Simulation summary

LiTlO2 [R-3m]
functional: r²SCAN
crystal density: 8.49 g cm⁻³
E_coh: 3.57 eV per atom

InGa₃P₄ (indium gallium phosphide) [P4̄m2]
functional: GGA-PBEsol
crystal density: 4.359 g cm⁻³
average nearest-neighbour interatomic distance: 2.383 Å
lattice parameter a: 3.914 Å
c lattice constant: 11.14 Å
average distance from the P site to its 4 nearest neighbors: 2.403 Å

MnClF₂ [I4/mcm]
functional: r²SCAN+U+rVV10
crystal density: 3.18 g cm⁻³
ΔE vs. competing phases: 76 meV atom⁻¹
D(EF): 0.09 per eV per atom

Tl6SCl4 [P4/mnc]
functional: r²SCAN+rVV10
crystal density: 7.35 g cm⁻³
ΔE vs. competing phases: -4 meV atom⁻¹
E_coh: 3.04 eV per atom

Lu₃Ni₂TaO₉ (lutetium nickel tantalum oxide) [P2₁2₁2₁]
functional: r²SCAN+U
crystal density: 9.51 g cm⁻³
ΔE vs. competing phases: 40 meV atom⁻¹

Ti-Ni-Al compound TiNiAl₂ [Cmcm]
functional: r²SCAN
crystal density: 4.65 g cm⁻³
ΔE vs. competing phases: 45 meV atom⁻¹
E_coh: 4.68 eV per atom
D(EF): 0.46 per eV per atom

BaCdGe (barium cadmium germanide) [P6₃/mmc]
functional: GGA-PBE
crystal density: 5.71 g cm⁻³
ΔE vs. competing phases: -31 meV atom⁻¹
E_coh: 2.61 eV per atom
D(EF): 0.13 per eV per atom

manganese chloride (MnCl₂) [P1̄]
functional: GGA-PBE
crystal density: 3.03 g cm⁻³
ΔE vs. competing phases: 23 meV atom⁻¹
E_coh: 3.35 eV per atom
lab value: MnCl2 (R-3m): cohesive energy = 3.5 eV per atom (heats of formation); MnCl2 (scacchite, R-3m): density = 2.98 g/cm³ (specific gravity)

ilmenite-type magnesium titanate
functional: r²SCAN+U
crystal density: 3.89 g cm⁻³
lab value: density = 4 g/cm³ (hexagonal, approximate)

Rb2VMoF6 [Fm-3m]
functional: GGA-PBE
crystal density: 4.54 g cm⁻³
ΔE vs. competing phases: 430 meV atom⁻¹
E_coh: 4.24 eV per atom
D(EF): 0.05 per eV per atom

InAlO₃ (indium aluminum oxide) [P6₃/mmc]
functional: r²SCAN+rVV10
crystal density: 5.84 g cm⁻³
ΔE vs. competing phases: 31 meV atom⁻¹
E_coh: 5.60 eV per atom

La2GeI2 [P-3m1]
functional: r²SCAN+D4
crystal density: 5.24 g cm⁻³
ΔE vs. competing phases: -19 meV atom⁻¹

Ba₃FeTe₅ (barium iron telluride) [P6̄2m]
functional: r²SCAN+rVV10
crystal density: 6.17 g cm⁻³
ΔE vs. competing phases: 57 meV atom⁻¹
E_coh: 4.07 eV per atom
D(EF): 0.07 per eV per atom

CsRb₃NaI₃ (cesium rubidium sodium iodide) [Pm3̄m]
functional: r²SCAN+rVV10
crystal density: 3.00 g cm⁻³
E_coh: 2.29 eV per atom

Sc-Ag-Sn compound ScAgSn [Pnma]
functional: r²SCAN
crystal density: 7.02 g cm⁻³
ΔE vs. competing phases: 20 meV atom⁻¹
E_coh: 3.87 eV per atom
D(EF): 0.15 per eV per atom

Mn₂TcO₄ (manganese technetium oxide) [Imm2]
functional: r²SCAN+U
crystal density: 5.57 g cm⁻³